formula & symmetry & case & functional & energy difference ΔE with respect to the I-42d ordered configuration [meV per atom] \\
\hline
chalcopyrite CdGeP2 & I-42d & I-4 order & DFT (PBEsol) & 0.000 \\